First-principles data

Ga2Al2Te3Se3 (Cm), on the lattice of Ga2Al2Te3S3 by rVV10 => mean distance to the nearest neighbour 2.501 Å, mean distance from the Se site to its first shell of neighbours 2.549 Å
B19 AuCd by r2SCAN => states at the Fermi level 0.25 per eV per atom
francium rubidium silver telluride FrRbAg<sub>2</sub>Te<sub>2</sub> (P-3m1), at 4.5 GPa by PET-MAD-S 1.6+D3(BJ) (machine-learned potential) => volume 31 Å³/atom
calcium zinc bismuth arsenide Ca<sub>2</sub>ZnBiAs (P2<sub>1</sub>/m) by r2SCAN+rVV10 => energy above hull 63 meV/atom, cohesive energy 3.26 eV/atom, density 5.10 g/cm³, formation energy with spin-orbit coupling -0.903 eV/atom
lanthanum silver oxide LaAgO (P4/nmm) by PBEsol => volume 21 Å³/atom
Na2Cu2US4 (C2/m) by r2SCAN => band centre from the valence band top (filled shells, S 3p) -3.92 eV
magnesium metasilicate ilmenite, -4.5% uniaxial strain along [1-100] by r2SCAN => electron effective mass 0.41 m_e
cesium molybdenum oxide Cs<sub>2</sub>Mo<sub>3</sub>O<sub>10</sub> (C2/c) by r2SCAN => electron density of states mass 15 m_e, effective density of conduction states at 300 K 1.5e+21 per cm³, distance to the next conduction band 0.00 eV, hole mass 12 m_e, hole density of states mass 9.3 m_e, effective density of valence states at 300 K 7.1e+20 per cm³
TlZnAlF6 (Imma) by HSE06 => calculated band gap 6.7 eV
samarium scandium silicide SmScSi (I4/mmm) by r2SCAN => net moment without 4f moments 0.96 μB per formula unit, magnetisation without 4f moments 0.16 T, spin polarisation at Fermi level percent without 4f moments 42
Ni9Pd4SiTe25 (P3) by r2SCAN => bulk modulus 43 GPa
Pt-Bi compound PtBi<sub>4</sub> (I4<sub>1</sub>/a) by r2SCAN+rVV10 => resistivity times mean free path along worst axis 23.4 ×10⁻¹⁶ Ω m²
C14H19NO5S (P21) by HSE06 => calculated least direct gap 5.60 eV, calculated band gap with spin-orbit coupling 5.59 eV
Pd5BiS2 (I4/mmm) by r2SCAN+rVV10 => density 9.40 g/cm³, energy above competing phases 109 meV/atom, cohesive energy 4.12 eV/atom, states at Fermi level 0.47 per eV per atom
InSb2Te4 (R-3m) by r2SCAN => lowest plasma frequency of any direction 2.09 eV, highest plasma frequency of any direction 2.73 eV, plasma frequency along a 2.73 eV, plasma frequency along b 2.73 eV, plasma frequency along c 2.09 eV, root-mean-square Fermi velocity 4.28 10⁵ m/s
V-Mn compound V<sub>9</sub>Mn<sub>2</sub> (C2/m) by r2SCAN => mean interband ε2 from 800 to 2500 nm 43
gallium titanium nitride GaTi<sub>8</sub>N<sub>4</sub> (I4/m) by r2SCAN => elastic constant (C11) 250 GPa, elastic constant (C12) 180 GPa, elastic constant (C13) 95.8 GPa, elastic constant (C33) 389 GPa, elastic constant (C44) 140 GPa, elastic constant (C66) 85.5 GPa
Al(110) contact on LaScO<sub>3</sub>(100) by r2SCAN+rVV10 with HSE06 band edges (remark: this method failed a lab check: a barrier's change between two metals on one substrate) => electron barrier 1.98 eV, hole barrier 3.86 eV
Ta-Co-Ru compound TaCo<sub>2</sub>Ru (P4/mmm) by r2SCAN+SOC => orbital moments (spins along c, Co) 0.073 μB, orbital moments (spins along a, Co) 0.074 μB
calcium yttrium gold telluride CaYAuTe<sub>3</sub> (P2<sub>1</sub>/m) by r2SCAN+rVV10 => elastic constant (C11) 59.0 GPa, elastic constant (C12) 24.5 GPa, elastic constant (C13) 32.8 GPa, elastic constant (C22) 91.1 GPa, elastic constant (C23) 28.0 GPa, elastic constant (C33) 67.2 GPa
calcium bismuth oxide CaBi<sub>2</sub>O<sub>6</sub> (P-31m), at 600 K by r2SCAN => median speed (heat carriers along the worst direction) 1.3 km/s, median lifetime (heat carriers along the worst direction) 5.6 ps
Pbam PbZrO3(100) on I-42d CuInSe2(110) by r2SCAN+rVV10 => work of separation 0.615 J/m², shortest distance across 2.03 Å, interface dipole -0.734 eV
manganese palladium antimonide MnPd<sub>6</sub>Sb (P4/mmm) by r2SCAN => resistivity times mean free path along worst axis 19.3 ×10⁻¹⁶ Ω m²
ZnIn2SnP4 (I-42m), O on P's site by r2SCAN with HSE06 band edges => zero phonon line (hole capture at charge -1) 0.80 eV, relaxation energy (hole capture at charge -1) 0.25 eV, mean phonon energy (hole capture at charge -1) 28 meV, lower bound on the Huang Rhys factor (hole capture at charge -1) 8.8, classical barrier to nonradiative capture (hole capture at charge -1) 0.31 eV, emission peak if radiative (hole capture at charge -1) 0.55 eV
ordered Sr<sub>0.5</sub>Ca<sub>0.5</sub>S<sub>3</sub> (C2) by r2SCAN+SOC => undoped conductivity over relaxation time (600 K) 1.5e-05 ×10¹⁸ per Ω m s, undoped conductivity over relaxation time (900 K) 0.0020 ×10¹⁸ per Ω m s
Rb<sub>4</sub>N<sub>2</sub>Cl<sub>3</sub> (C2/c) by r2SCAN+rVV10 shifted to the HSE06 gap => refractive index at 589 nm (along b) 1.56, refractive index at 589 nm (at 13° from a) 1.57, refractive index at 589 nm (at 17° from c) 1.63
ordered Mg<sub>0.75</sub>Zn<sub>0.25</sub>O (Cm), Mg<sub>Zn</sub> defect, in the growth that favours it most by r2SCAN with HSE06 band edges => formation energy with Fermi level in mid gap 0.16 eV
La4BiTe2S (P2/m) by r2SCAN+rVV10 => formation energy -1.8 eV/atom
Fe<sub>2</sub>O<sub>3</sub>(0001) deposited on rhombohedral Al<sub>2</sub>O<sub>3</sub>(0001) by r2SCAN+rVV10 => work of separation 3.76 J/m², shortest distance across 1.99 Å, interface dipole -1.83 eV
Sr2IrAuC (P4/mmm) by HSE06 => calculated band gap 0.0 eV
Hf-Pd-Cu compound HfPd<sub>2</sub>Cu (I4/mmm), (100) surface plane, 3.9 Å film by r2SCAN => work function 4.3 eV
BaNb7O9 (P4/mmm), Zn substituting for Nb (site 3 of 3), 1 in 14 by r2SCAN => density of states within about 0.4 eV of the Fermi level 0.275 states/eV per atom